{"compound": "Ce1 Cu2 Ge2 La1", "space_group": "P-6m2", "method": "DFT (PBEsol)", "ΔHf [eV atom⁻¹]": -0.6}
{"compound": "PdPt2Te6", "space_group": "P-31m", "method": "r2SCAN+rVV10", "ΔHf [eV atom⁻¹]": -0.4}